First-principles data

We ran r2SCAN+rVV10 on AuBr2Cs6H3 in C2/m and found that its unit cell volume (24 atoms) is 924.7 Å³. When LaBiAl2O6 in R3 is calculated with DFT-LDA, the unit cell volume (hexagonal axes, 30 atoms) is 318.7 Å³.